Task: estimate the PET-MAD, harmonic, on a structure that the potential relaxed and DFT didn't result for Zr$_3$BN$_5$ (No. 62).
Answer: MLIP-predicted lowest ω$_{opt}$(Γ) (< 0 if imaginary) 42 cm-1, MLIP highest zone-center phonon frequency without the non-analytical correction 1259 cm-1, lowest cell-doubling zone-boundary phonon frequency (MLIP, imaginary modes shown as negative) 36 cm-1, most negative phonon frequency (MLIP, 0 if no imaginary modes) 0 cm-1, highest phonon frequency from a machine-learned interatomic potential 1259 cm-1 and mean phonon frequency ⟨ω⟩ (MLIP) 444 cm-1

Q: What does PET-OMat, harmonic, on a structure that the potential relaxed and DFT didn't give for Sr3RhO5 (P4/mbm)?
A: The MLIP-predicted lowest ω$_{opt}$(Γ) (< 0 if imaginary) is 68 cm-1, the MLIP highest zone-center phonon frequency without the non-analytical correction is 664 cm-1, the lowest cell-doubling zone-boundary phonon frequency (MLIP, imaginary modes shown as negative) is 41 cm-1, the most negative phonon frequency (MLIP, 0 if no imaginary modes) is 0 cm-1, the highest phonon frequency from a machine-learned interatomic potential is 664 cm-1 and the mean phonon frequency ⟨ω⟩ (MLIP) is 258 cm-1.

Task: estimate the a learned potential, harmonic, on a structure that the potential relaxed and DFT didn't result for Pr$_2$Cd$_3$Sb$_4$ (No. 63).
Answer: MLIP-predicted lowest ω$_{opt}$(Γ) (< 0 if imaginary) -21 cm-1, MLIP highest zone-center phonon frequency without the non-analytical correction 153 cm-1, lowest cell-doubling zone-boundary phonon frequency (MLIP, imaginary modes shown as negative) -17 cm-1, most negative phonon frequency (MLIP, 0 if no imaginary modes) -21 cm-1 and highest phonon frequency from a machine-learned interatomic potential 153 cm-1

Q: What does a learned potential, harmonic, on a structure that the potential relaxed and DFT didn't give for V$_4$W$_5$O$_{25}$ (No. 87)?
A: The MLIP-predicted lowest ω$_{opt}$(Γ) (< 0 if imaginary) is -141 cm-1, the lowest cell-doubling zone-boundary phonon frequency (MLIP, imaginary modes shown as negative) is -141 cm-1, the most negative phonon frequency (MLIP, 0 if no imaginary modes) is -141 cm-1 and the highest phonon frequency from a machine-learned interatomic potential is 1119 cm-1.

Q: What does PET-MAD, harmonic, on a structure that the potential relaxed and DFT didn't give for Ca$_3$O$_2$ (No. 63)?
A: The MLIP-predicted lowest ω$_{opt}$(Γ) (< 0 if imaginary) is 16 cm-1, the MLIP highest zone-center phonon frequency without the non-analytical correction is 537 cm-1, the lowest cell-doubling zone-boundary phonon frequency (MLIP, imaginary modes shown as negative) is -58 cm-1, the most negative phonon frequency (MLIP, 0 if no imaginary modes) is -58 cm-1 and the highest phonon frequency from a machine-learned interatomic potential is 537 cm-1.

Q: What does a learned potential, harmonic, on a structure that the potential relaxed and DFT didn't give for Ba8Hf7TiO24 (R-3m)?
A: The MLIP-predicted lowest ω$_{opt}$(Γ) (< 0 if imaginary) is 57 cm-1, the MLIP highest zone-center phonon frequency without the non-analytical correction is 839 cm-1, the lowest cell-doubling zone-boundary phonon frequency (MLIP, imaginary modes shown as negative) is 31 cm-1, the most negative phonon frequency (MLIP, 0 if no imaginary modes) is 0 cm-1, the highest phonon frequency from a machine-learned interatomic potential is 839 cm-1 and the mean phonon frequency ⟨ω⟩ (MLIP) is 290 cm-1.

Q: What does a learned potential, harmonic, on a structure that the potential relaxed and DFT didn't give for TiSb2 (I4/mcm)?
A: The MLIP-predicted lowest ω$_{opt}$(Γ) (< 0 if imaginary) is 86 cm-1, the MLIP highest zone-center phonon frequency without the non-analytical correction is 296 cm-1, the lowest cell-doubling zone-boundary phonon frequency (MLIP, imaginary modes shown as negative) is 74 cm-1, the most negative phonon frequency (MLIP, 0 if no imaginary modes) is 0 cm-1, the highest phonon frequency from a machine-learned interatomic potential is 296 cm-1 and the mean phonon frequency ⟨ω⟩ (MLIP) is 159 cm-1.

Task: estimate the PET-MAD, harmonic, on a structure that the potential relaxed and DFT didn't result for YCu3Sb3 (P4/nmm).
Answer: MLIP-predicted lowest ω$_{opt}$(Γ) (< 0 if imaginary) -46 cm-1, MLIP highest zone-center phonon frequency without the non-analytical correction 199 cm-1, lowest cell-doubling zone-boundary phonon frequency (MLIP, imaginary modes shown as negative) -46 cm-1, most negative phonon frequency (MLIP, 0 if no imaginary modes) -46 cm-1 and highest phonon frequency from a machine-learned interatomic potential 210 cm-1